Calculated properties

r2SCAN+U gives P2-CoNaO2 (space group No. 194) a frequency of the most intense IR-active phonon of 554 cm^-1, an I_IR of the strongest band of 1292 km/mol, a sum of IR intensities of 1602 km/mol and an ω_LO,max of 680 cm^-1.

r2SCAN+U gives calcium manganese tungsten oxide (Ca3Mn2WO9) (space group No. 14) a ΔE_f of -2.72 eV/atom.

DFT (r2SCAN) predicts that the Mg-Ru-Ir-Sn compound Mg3RuIr2Sn3 (space group No. 189) has an abs(C_Q) for Ru of 103 MHz, a highest ν_NQR(Ru) of 31.0 MHz, a V_zz(Sn) of 13.8 ×10²¹ V/m² and an asymmetry parameter of the electric field gradient at Sn of 0.90.

PET-MAD-S 1.6 (machine-learned potential) predicts that an As_Te center in SnGa4Sb2Te (space group No. 121) (1 in 4) has an energy of substitution of 0.09 eV.

r2SCAN+rVV10 gives C11H13FN2O5 (space group No. 2) an elastic constant C44 of 5.0 GPa, an elastic constant C55 of 17.4 GPa, an elastic constant C66 of 9.0 GPa, an elastic constant C14 of -4.1 GPa, an elastic constant C15 of 5.5 GPa and an elastic constant C16 of -4.8 GPa.

DFT (r2SCAN) gives ordered Ba0.5Sr0.5CoGaSn2 (space group No. 38) a ΔE_f of -0.31 eV/atom.

DFT (r2SCAN) gives Hf2Au3 (space group I4/mmm) an asymmetry parameter of the electric field gradient at Hf of 0.00.

hybrid DFT (HSE06) gives In (space group No. 139) a near-Fermi-level density of states (DOS, window half-width ≈ 0.2 eV) of 0.411 states/eV per atom and an average v_F of 16.54 10⁵ m/s.

r2SCAN+U gives K3WO5 (space group Pnma) a crystal density of 3.56 g/cm3 and an energy relative to the most stable decomposition products of 80 meV per atom.

rSCAN predicts that FeLuNSe (space group No. 123) (remark: not the ground state; doubtful: the run may have ended in a false, metastable or unconverged electronic or spin state) has a calculated energy gap of 0.00 eV.

r2SCAN+rVV10 gives potassium sodium protactinium selenide (K4NaPa3Se8) (space group No. 166) a plasma frequency ω_p of 0.81 eV, a Fermi-surface rms average of v_F of 1.35 ×10⁵ m/s, a ρλ of 109 ×10⁻¹⁶ Ω m², a minimum plasma frequency of 0.31 eV, a Drude plasma energy (maximum over directions) of 0.96 eV and a product of resistivity and electron mean free path along the most favourable axis of 76.1 ×10⁻¹⁶ Ω m².

DFT (r2SCAN) predicts that yttrium titanium nickel germanide (Y2TiNi4Ge3) (space group No. 115) has a Ge 4s orbital occupancy per atom of 1.4, a centre of gravity of the occupied Ge 4s states with respect to the Fermi energy of -9.31 eV, a Ge 4p orbital occupancy per atom of 3.3 and a centre of gravity of the occupied Ge 4p states with respect to the Fermi energy of -3.38 eV.

r2SCAN+rVV10 with HSE06 band edges predicts that P63/mmc Pt2B(0001)/F-43m ZnS(110) (remark: this method failed a lab check: a barrier's change between two metals on one substrate) has an n-type barrier height of 1.58 eV and a p-type barrier height of 1.82 eV.

MACE-MPA-0 (machine-learned potential) gives the Zn-Sc-Bi compound ZnScBi (space group No. 129) (remark: doubtful: it relaxed to a cell whose proportions differ from the given one's by over 8%) a bulk modulus K of 32 GPa.

PET-OMat-S+D3(BJ) (machine-learned potential) predicts that hafnium tin oxide (HfSnO4) (space group No. 113) has an atomic volume of 12.5 Å3/atom.

DFT (r2SCAN) gives ScLaGe2O7 (space group No. 14) (temperature: 300) a r2SCAN Boltzmann-transport lattice thermal conductivity κ_l along the best-conducting direction at 300 K of 3.55 W m-1 K-1, a r2SCAN-BTE orientationally averaged lattice thermal conductivity at 300 K in the isotopically pure limit of 3.42 W m-1 K-1, a proportion of heat-carrying phonon scattering due to four-phonon interactions in an r2SCAN BTE calculation at 300 K of 4.6 %, a cutoff MFP giving half of the total lattice thermal conductivity at 300 K by the BTE with the r2SCAN meta-GGA of 41.8 nm, a lattice contribution to the thermal conductivity along a at 300 K (Boltzmann transport, r2SCAN functional) of 3.36 W m-1 K-1 and a lattice thermal conductivity along the b axis at 300 K (BTE, r2SCAN) of 3.37 W m-1 K-1.